Computed values

Q: What does r²SCAN give for NiSnS in #198?
A: The cell volume V is 203.8 Å³ and the number of atoms in the cell is 12.

Q: What does LDA give for ordered Cd0.75Hg0.25S0.5Te0.5 in #156?
A: The cell volume V is 231.1 Å³ and the number of atoms in the cell is 8.